With r2SCAN+rVV10, we obtain for ZnBa₂S₃ (#62) a frequency of the highest phonon mode of 320 cm⁻¹, a highest zone-center longitudinal optical phonon frequency of 320 cm⁻¹, an arithmetic mean of the phonon frequencies of 159 cm⁻¹, a Debye temperature θ_D from the average phonon frequency of 306 K, a largest gap in the phonon spectrum of 20 cm⁻¹ and a ZPE of 29.7 meV/atom. Calculations on I2O5 (P21/c) with r2SCAN+rVV10 yield a frequency of the highest phonon mode of 843 cm⁻¹, a highest zone-center longitudinal optical phonon frequency of 843 cm⁻¹, an arithmetic mean of the phonon frequencies of 338 cm⁻¹, a Debye temperature θ_D from the average phonon frequency of 649 K, a largest gap in the phonon spectrum of 53 cm⁻¹ and a ZPE of 62.9 meV/atom. With r²SCAN, we obtain for Au₅Cs₇O₂ (#71) a frequency of the highest phonon mode of 562 cm⁻¹, an arithmetic mean of the phonon frequencies of 88 cm⁻¹, a Debye temperature θ_D from the average phonon frequency of 169 K, a largest gap in the phonon spectrum of 218 cm⁻¹, a ZPE of 16.4 meV/atom and a heat capacity per unit mass at constant volume and 298 K of 0.173 J g⁻¹ K⁻¹. With r2SCAN+rVV10, we obtain for CLYC (YLiCs₂Cl₆) a frequency of the highest phonon mode of 308 cm⁻¹, a highest zone-center longitudinal optical phonon frequency of 306 cm⁻¹, an arithmetic mean of the phonon frequencies of 136 cm⁻¹, a Debye temperature θ_D from the average phonon frequency of 261 K, a largest gap in the phonon spectrum of 61 cm⁻¹ and a ZPE of 25.3 meV/atom.